Simulation summary

1. La3NbO7 in Cmcm, O vacancy, site 16h at 0.12 0.31 0.53: r2SCAN with HSE06 band edges (remark: further charges may be stable; The perfect crystal gains by a distortion that a defect or a carrier set off in another calculation, so it is probably unstable at 0 K, and these numbers are for the undistorted form) unpaired-spin count for q = +2 0.00, unpaired-spin count for q = +1 1
2. tetragonal zirconium(IV) oxide, Ag interstitial (Ag_i): r2SCAN with HSE06 band edges (remark: further charges may be stable) unpaired-spin count for q = +3 0.00, unpaired-spin count for q = +2 1, unpaired-spin count for q = +1 0.00, unpaired-spin count for q = -1 0.00
3. orthorhombic yttrium tungstate in Pbcn, Zr atom occupying an Y lattice site (Zr_Y): r2SCAN with HSE06 band edges unpaired-spin count for q = +1 0.00, unpaired-spin count for q = 0 1, unpaired-spin count for q = -1 2
4. Zn2SnSe4 in I-4, Sn self-interstitial (Sn_i): r2SCAN+rVV10 with HSE06 band edges (remark: further charges may be stable) unpaired-spin count for q = +4 0.00, unpaired-spin count for q = +3 1, unpaired-spin count for q = +2 0.00, unpaired-spin count for q = 0 0.00
5. Ba3Sr4O7 in Immm, Sr vacancy (V_Sr), 4i Wyckoff site with reduced coordinates (0, 0, 0.43): r2SCAN with HSE06 band edges (remark: further charges may be stable) unpaired-spin count for q = -1 1, unpaired-spin count for q = -2 0.00
6. Sr2O(CN2) in R-3m, La atom occupying a Sr lattice site (La_Sr): r2SCAN with HSE06 band edges (remark: further charges may be stable) unpaired-spin count for q = +1 0.00, unpaired-spin count for q = 0 1
7. lead zirconate titanate 50/50 in R3m, vanadium atom occupying a Zr lattice site: r2SCAN with HSE06 band edges unpaired-spin count for q = +1 0.00, unpaired-spin count for q = 0 1, unpaired-spin count for q = -1 2, unpaired-spin count for q = -2 3
8. C6H4Ag2N8 in Pna21, Ag vacancy (V_Ag), Wyckoff site 4a, x = 0.15, y = 0.79, z = 0.39: r2SCAN+rVV10 with HSE06 band edges (remark: further charges may be stable) unpaired-spin count for q = 0 1, unpaired-spin count for q = -1 0.00